{"compound": "TiAu4 intermetallic", "space_group": "C2/m, #12", "system": "ruthenium replacing titanium, substitution level 1/6", "method": "r2SCAN meta-GGA", "spin polarization P close to the Fermi level [%]": 10.46}